Calculated properties

W₂ZnCdO₈ [P2, no. 3] by PET-OMAD-S (machine-learned potential) → unit cell volume (12 atoms) 141.0 Å³
V₄Mn₃PbO₁₂ [Im3̄, no. 204] by PBE → unit cell volume 419.8 Å³, number of atoms in the cell 40, volume per atom 10.49 Å³
GaSrN [P4/nmm, no. 129] by MACE-MPA-0 (machine-learned potential) → unit cell volume (Z = 2) 115.8 Å³
Zn₆Ir₁₁B₅ [Pmm2, no. 25] by r²SCAN → unit cell volume 273.0 Å³, number of atoms in the cell 22
Al₅PAsSb₃ [R3m, no. 160] by HSE12+SOC → unit cell volume (hexagonal axes) 780.8 Å³, number of formula units Z 3
kotulskite (PdTe) [P6₃/mmc, no. 194] by optB88-vdW → unit cell volume 91.51 Å³, number of formula units Z 2
La2Pt3ZnSn4 [P-4m2] by r²SCAN → unit cell volume 227.9 Å³, number of atoms in the cell 10, volume per atom 22.79 Å³
Al₂Pt₂Co [Imm2, no. 44] by PBEsol → unit cell volume 136.1 Å³, number of formula units Z 2
Fe2O3 [R-3] by r²SCAN → unit cell volume (hexagonal axes) 313.8 Å³, number of atoms in the cell 30
Pr₇BBr₁₂ [R3̄, no. 148] by r2SCAN+rVV10 → unit cell volume (hexagonal axes) 1940 Å³, number of formula units Z 3
Ti4CoHg [P4/mmm] by r²SCAN → unit cell volume (6 atoms) 97.76 Å³, volume per atom 16.29 Å³
InGa₆P₆Sb [R3m, no. 160] by PET-OMat-S (machine-learned potential) → unit cell volume (hexagonal axes) 959.7 Å³, number of atoms in the cell 42, volume per atom 22.85 Å³
K₃SnB₁₂Br₁₅ [R3, no. 146] by r²SCAN → unit cell volume (hexagonal axes, 93 atoms) 2593 Å³
TiAl₂BaO₆ [R3̄, no. 148] by MACE-MPA-0 (machine-learned potential) → unit cell volume (hexagonal axes, 30 atoms) 419.0 Å³
K4Ce3S8 [R-3m] by r2SCAN+rVV10 → unit cell volume (hexagonal axes) 1384 Å³, number of formula units Z 3
Sc4SiSeS2 [P2/m] by PBEsol → unit cell volume (8 atoms) 147.1 Å³
Hf2TiRuN4 [P2/m] by r2SCAN+SOC → unit cell volume 85.55 Å³, number of formula units Z 1, volume per atom 10.69 Å³
FeB-type HfSi by PBEsol → unit cell volume (Z = 4) 134.3 Å³
Zn₂Mg₂Ba [I4/mmm, no. 139] by PET-MAD-S 1.6 (machine-learned potential) → unit cell volume 258.4 Å³, number of formula units Z 2
Fe₂O₃·5H₂O [C2, no. 5] by r2SCAN+U+rVV10 → unit cell volume (40 atoms) 353.6 Å³
VWGe4 [C2/m] by vdW-DF2 → unit cell volume 202.3 Å³, number of formula units Z 2, volume per atom 16.86 Å³
Zr3Te [I-4] by r²SCAN → unit cell volume (Z = 8) 735.1 Å³
C₃₆H₁₂F₄N₄ [P1̄, no. 2] by r2SCAN+rVV10 → unit cell volume 597.0 Å³, number of atoms in the cell 56
NbScO₃ [Imm2, no. 44] by r²SCAN → unit cell volume (40 atoms) 472.8 Å³